At the r2SCAN+SOC level, tetragonal Ga2TeS (P4/mmm, tetragonal) shows a computed band-gap energy of 0.0 eV.
According to DFT-HSE06, the (101) surface of Rb4SSe (P4/mmm) (9.0 Å film) has an E_surf of 0.1 J/m2.
At the r2SCAN+rVV10 level, TbTe (100)/SnS2 (0001) (remark: this method failed a lab check: work of separation) shows a work per unit area to separate the interface into two free surfaces of 1.72 J/m2.
According to DFT-r2SCAN, cubic double perovskite Sr2InSbO6 has a Vzz(Sr) of 0.00 ×10²¹ V/m², a Vzz(In) of 0.00 ×10²¹ V/m², a Vzz(Sb) of 0.00 ×10²¹ V/m², a Vzz(O) of 9.34 ×10²¹ V/m², a ηQ(O) of 0.00 and a magnitude of the O quadrupole coupling constant of 5.78 MHz.
According to DFT-r2SCAN, hexagonal LaNi4Al (P-6m2, hexagonal) has a PDOS(EF) of lanthanum 5d orbitals per eV per atom of La of 0.41, a PDOS(EF) of lanthanum 4f orbitals per eV per atom of La of 0.058, a PDOS(EF) of nickel 3d orbitals per eV per atom of Ni of 0.54 and a PDOS(EF) of aluminum 3p orbitals per eV per atom of Al of 0.36.
According to r2SCAN+U, cubic Ba2NiWO6 (Fm-3m, cubic) has an average Bader volume per Ba atom of 20.8 Å³, an average Bader volume per Ni atom of 8.9 Å³, an average Bader volume per W atom of 8.4 Å³ and an average Bader volume per O atom of 12.2 Å³.
According to DFT-HSE06, the calcium–lanthanum complex (Ca_Zr–La_Zr) in m-ZrO2 (remark: the host may rearrange around Ca_Zr–La_Zr(+2); the host may rearrange around Ca_Zr–La_Zr(0)) has a (2+/0) level relative to the valence band maximum of 0.35 eV and a (2+/0) level's depth below the conduction band minimum of 4.86 eV.
At the r2SCAN+rVV10 level, monoclinic CsSnCl3 (P2_1/c, monoclinic) shows a single-crystal elastic constant C11 of 25.5 GPa, a single-crystal elastic constant C12 of 7.0 GPa, a single-crystal elastic constant C13 of 9.6 GPa, a single-crystal elastic constant C22 of 17.9 GPa, a single-crystal elastic constant C23 of 8.5 GPa and a single-crystal elastic constant C33 of 20.1 GPa.
At the DFT-r2SCAN level, cubic Fr2NaYF6 (Fm-3m, cubic) shows an electron band mass of 0.40 mₑ.
According to DFT-r2SCAN, Nb3O7F (Pnma) has an electron band mass of 0.85 mₑ.
At the DFT-r2SCAN level, monoclinic Co2Rh3Pt4 (C2/m, monoclinic) shows a Vzz(Co) of 4.69 ×10²¹ V/m², a magnitude of the Co quadrupole coupling constant of 47.6 MHz and a highest nuclear quadrupole resonance frequency of cobalt of 10.1 MHz.
At the rev-vdW-DF2 level, orthorhombic MnS2 (Fmm2, orthorhombic) (remark: doubtful: it relaxed to a cell whose proportions differ from the given one's by over 8%) shows a density of states within about 0.2 eV of the Fermi energy of 0.546 states/eV per atom, a ⟨vF⟩ of 2.618 10⁵ m/s, an electron spin polarization in an energy window around EF of 88.89 % and a maximum local spin moment of 1.158 μB. When MnS2 (Pa-3) is measured, the ordered moment is 5 μB (for Mn, 4.2 K).
According to DFT-r2SCAN, monoclinic Zn4MnSe5 (Cm, monoclinic) (absolute temperature 300 K) has a lattice thermal conductivity κL in the a direction of 12 W m-1 K-1, a κL along b of 13 W m-1 K-1 and a lattice thermal conductivity along the c axis of 12 W m-1 K-1.
According to DFT-r2SCAN, orthorhombic FrVTeO6 (Imma, orthorhombic) has a V–O nearest-neighbor distance of 1.83 Å, a Te–O nearest-neighbor distance of 1.91 Å and a Fr–O nearest-neighbor distance of 3.10 Å.
At the r2SCAN+rVV10 level, BaPtAs (P213) shows a plasma frequency of 1.51 eV, an RMS Fermi velocity of 2.86 ×10⁵ m/s and a ρ0 × λ of 66.4 ×10⁻¹⁶ Ω m².
At the PET-MAD-S 1.6+D3(BJ) (machine-learned potential) level, YFBr2 (P63/mmc) shows a mean atomic volume of 24 A^3/atom.
According to DFT-PBEsol, tetragonal CdZnSi2As4 (I-4, tetragonal) (remark: doubtful) has an ε∞ (isotropic average) of 13.57 and a polarization-averaged long-wavelength refractive index of 3.684.
At the DFT-r2SCAN level, La2Pd5Zn2 (P4/mmm) shows an average Bader charge of La of 1.56 e, an average Bader charge of Pd of -0.61 e and an average Bader charge of Zn of -0.05 e.
At the r2SCAN+rVV10 level, Ga4GeO8 (20-1)/SrAgP (0001) shows a work per unit area to separate the interface into two free surfaces of 1.82 J/m2, a minimum interfacial distance of 2.40 Å and an interface dipole barrier of 1.66 eV.
At the DFT-PBEsol level, Rb2AgInCl6 double perovskite (Fm-3m, cubic) shows a lowest Γ-point phonon frequency excluding acoustic modes (imaginary reported as negative) of -44.59 1/cm and a birefringence (ne − no) of 0.000.
At the DFT-HSE06 level, monoclinic CsCuH2F8 (C2/m, monoclinic) shows a computed band-gap energy of 2.6 eV.
At the r2SCAN+U level, trigonal CsPbNiF6 (P312, trigonal) shows a magnetic moment of 0.0 Bohr magnetons per atom.
According to DFT-r2SCAN, monoclinic Tl2Sb2O(PO4)2 (C2/c, monoclinic) has a ρ_calc of 5.09 g/cc and an energy of cohesion of 4.58 eV atom⁻¹.
At the DFT-PBEsol level, Co2WGe3 (P-4m2) (on the lattice of Co2WSi3) shows a density of states within about 0.2 eV of the Fermi energy of 0.128 states/eV per atom, a shear modulus (VRH average) of 85.69 GPa, a Young's modulus (Voigt–Reuss–Hill average) of 232.1 GPa, an elastic stiffness coefficient c11 of 418.5 GPa, an elastic stiffness coefficient c12 of 186.5 GPa and an elastic stiffness coefficient c13 of 191.7 GPa.